tetragonal Al3ZnBa in #107 by HSE06 → unit-cell volume 228.0 Å³, number of formula units Z 2